Simulation summary

Calculations on La2NiS4 [Fmmm] with DFT-PBEsol yield a volume of the unit cell of 568.2 Å³ and a number of atoms in the cell of 28.

With DFT (LDA), we obtain for TaMo3 [P4/nmm] a conventional cell volume (8 atoms) of 125.0 Å³ and a volume per atom of 15.62 Å³.

With Stillinger-Weber (force field), we obtain for trigonal Cd5ZnSe3Te3 [P3m1] a conventional cell volume (Z = 1) of 357.9 Å³.

With MACE-MPA-0 (machine-learned potential), we obtain for tetragonal SrCa2SnO [P4/mmm] a cell volume (Z = 1) of 122.5 Å³.

Calculations on SbBSe [R-3m] with rVV10 yield a volume of the conventional unit cell (hexagonal axes, 18 atoms) of 356.2 Å³ and a volume per atom of 19.79 Å³.

Calculations on Na2MgZnAs2 [P-4m2] with DFT-PBEsol yield a cell volume V of 126.9 Å³ and a number of formula units Z of 1.

With PET-OMat-S (machine-learned potential), we obtain for rock salt cadmium oxide a unit-cell volume of 109.5 Å³, a number of formula units Z of 4 and a volume per atom of 13.69 Å³.

Calculations on Ba2PaScAs4 [P2/m] with r2SCAN+rVV10 yield a cell volume of 228.4 Å³, a number of formula units Z of 1 and a volume per atom of 28.55 Å³.

Calculations on tetragonal Zr8Cu2FeNi [P422] with DFT-r2SCAN yield a volume of the conventional unit cell (12 atoms) of 223.8 Å³.

With r2SCAN+rVV10, we obtain for Tl3LaSm2S6 [C2/m] a conventional cell volume (24 atoms) of 660.0 Å³.

Calculations on La2PtCuGe4 [Amm2] with PET-MAD-S 1.6 (machine-learned potential) yield a unit cell volume (16 atoms) of 329.6 Å³ and a volume per atom of 20.60 Å³.

Calculations on trigonal CdHgTe2 [P3m1] with DFT-PBEsol yield a volume of the conventional unit cell of 137.8 Å³, a number of formula units Z of 1 and a volume per atom of 34.45 Å³.

Calculations on rhombohedral barium bismuthate with r2SCAN+D3(BJ) yield a unit-cell volume (hexagonal axes, Z = 6) of 492.4 Å³.

Calculations on Nb4Ni [Fmmm] with DFT-r2SCAN yield a volume of the conventional unit cell of 328.3 Å³ and a number of formula units Z of 4.

With MACE-MPA-0 (machine-learned potential), we obtain for MgNbC2 [P4/mmm] a unit cell volume (Z = 1) of 45.51 Å³.

Calculations on triclinic Cu4Si2TeSe5 [P1] with DFT-r2SCAN yield a conventional cell volume of 258.2 Å³ and a number of formula units Z of 1.

Calculations on monoclinic V7FeO12 [Cm] with PBE+U yield a unit cell volume (40 atoms) of 432.8 Å³.

Calculations on hexagonal Pt2SnPb [P-6m2] with HISS yield a unit cell volume of 83.09 Å³, a number of atoms in the cell of 4 and a volume per atom of 20.77 Å³.

Calculations on tetragonal magnesium sulfate [I-4] with DFT-r2SCAN yield a cell volume of 204.7 Å³ and a number of formula units Z of 2.

With MACE-MPA-0 (machine-learned potential), we obtain for tetragonal MnCo3Ni4Al8 [I4/mmm] a volume of the unit cell of 382.1 Å³, a number of atoms in the cell of 32 and a volume per atom of 11.94 Å³.

Calculations on hexagonal SrCuSb [P63/mmc] with DFT-PBEsol yield a volume of the unit cell of 150.8 Å³, a number of formula units Z of 2 and a volume per atom of 25.13 Å³.

Calculations on rhombohedral ZnIn4P4S [R3m] with DFT-PBEsol yield a volume of the conventional unit cell (hexagonal axes, 30 atoms) of 727.6 Å³.

With DFT-HSE06, we obtain for tetragonal K2BaS2 [I4/mmm] a unit-cell volume (10 atoms) of 300.5 Å³ and a volume per atom of 30.05 Å³.

With MACE-MPA-0 (machine-learned potential), we obtain for trigonal Rb2KTaNb2O9 [P3m1] a unit cell volume of 209.4 Å³ and a number of formula units Z of 1.